First-principles data

orthorhombic CsK(OH)2·6H2O in Amm2, No. 38 | r2SCAN+rVV10 | conventional cell volume: 427.7 Å³ | number of formula units Z: 2
AgGaP2S6 in C2 | HSE06+D3 | conventional cell volume: 417.0 Å³ | number of atoms in the cell: 20
orthorhombic Y2S2Se in Immm, No. 71 | BEEF-vdW | conventional cell volume (10 atoms): 280.4 Å³
orthorhombic scandium indium nitride (ScInN2) in Pmmn, No. 59 | OFR2 | conventional cell volume: 95.70 Å³ | number of formula units Z: 2 | volume per atom: 11.96 Å³
orthorhombic C3H5I5NNb in Pna21, No. 33 | HSE06+D3(BJ) | conventional cell volume (Z = 4): 1358 Å³
cubic titanium platinum silicide (TiPtSi) in F-43m, No. 216 | DFT-r2SCAN | conventional cell volume: 202.3 Å³ | number of formula units Z: 4
rhombohedral platinum bismuth tin oxide (PtBi2SnO6) in R3, No. 146 | DFT-PBEsol | conventional cell volume (hexagonal axes): 419.0 Å³ | number of formula units Z: 3
monoclinic Co3NiSe4S4 in C2/m, No. 12 | r2SCAN+rVV10 | conventional cell volume (24 atoms): 394.5 Å³
LaGa2 in P6/mmm | DFT-PBEsol | conventional cell volume: 69.25 Å³ | number of formula units Z: 1
Au2CdSiSe2STe in Cm | DFT-HSE06 | conventional cell volume (16 atoms): 424.0 Å³
orthorhombic W-Co compound W5Co in Cmmm, No. 65 | EAM (force field) | conventional cell volume: 185.1 Å³ | number of formula units Z: 2
rhombohedral indium gallium phosphide (InGa4P5) in R3m, No. 160 | PET-OMat-S (machine-learned potential) | conventional cell volume (hexagonal axes): 658.6 Å³ | number of formula units Z: 3
orthorhombic K2CdHBr5 in Cmc21, No. 36 | r2SCAN+rVV10 | conventional cell volume (Z = 4): 1010 Å³
NaScV3O5 in P2/m | r2SCAN+U | conventional cell volume (40 atoms): 427.2 Å³ | volume per atom: 10.68 Å³
tetragonal lanthanum nickel oxide (La2NiO2) in I4/mmm, No. 139 | r2SCAN+rVV10 | conventional cell volume: 199.6 Å³ | number of atoms in the cell: 10
tetragonal LiTi2Co2Rh4InSn2 in I4/mmm, No. 139 | DFT-PBEsol | conventional cell volume (24 atoms): 347.3 Å³
tetragonal calcium palladium ruthenium silicide (CaPdRuSi2) in I-4m2, No. 119 | HISS | conventional cell volume: 166.4 Å³ | number of atoms in the cell: 10 | volume per atom: 16.64 Å³
CdCuF4 in P4/mmm | MACE-MPA-0 (machine-learned potential) (remark: not the ground state) | conventional cell volume: 73.63 Å³ | number of atoms in the cell: 6 | volume per atom: 12.27 Å³
hexagonal Ta-Co compound TaCo3 in P63/mmc, No. 194 | HISS | conventional cell volume (Z = 2): 90.83 Å³
rhombohedral GeAs2S2Te2 in R3m, No. 160 | rev-vdW-DF2 | conventional cell volume (hexagonal axes, 21 atoms): 499.0 Å³
CGeSi6 in Cm | DFT-PBEsol | conventional cell volume (Z = 2): 278.5 Å³
rhombohedral Ga4P2AsSb in R3m, No. 160 | DFT-r2SCAN | conventional cell volume (hexagonal axes, 24 atoms): 549.6 Å³
monoclinic hafnium titanium telluride (HfTiTe) in C2/m, No. 12 | r2SCAN+rVV10 | conventional cell volume (Z = 8): 535.0 Å³
orthorhombic hafnium zirconium vanadium nitride (Hf2ZrVN4) in Pmmm, No. 47 | r2SCAN+D3(BJ) | conventional cell volume (8 atoms): 89.23 Å³
hexagonal Ni-In-Bi compound Ni3In2Bi in P6/mmm, No. 191 | DFT-r2SCAN | conventional cell volume (6 atoms): 106.1 Å³
hexagonal titanium molybdenum tantalum sulfide (TiMo2TaS8) in P-6m2, No. 187 | r2SCAN+rVV10 | conventional cell volume (Z = 1): 225.2 Å³ | volume per atom: 18.77 Å³
Zn2Mo3O8 in P63mc | BLYP | conventional cell volume (26 atoms): 304.2 Å³ | volume per atom: 11.70 Å³
MoAs2 in C2/m | DFT-r2SCAN | conventional cell volume: 203.5 Å³ | number of atoms in the cell: 12
tetragonal zirconium nickel zinc silicide (ZrNiZnSi2) in I-4m2, No. 119 | SevenNet-0 (machine-learned potential) | conventional cell volume (Z = 2): 147.3 Å³ | volume per atom: 14.73 Å³
monoclinic Ru-Co-Ni compound RuCoNi in P21/m, No. 11 | DFT-PBEsol | conventional cell volume (6 atoms): 68.54 Å³
Nb6GaSn in Pm-3 | DFT-r2SCAN | conventional cell volume: 143.6 Å³ | number of formula units Z: 1 | volume per atom: 17.95 Å³
trigonal CuAlNF in P3m1, No. 156 | WC | conventional cell volume (4 atoms): 46.95 Å³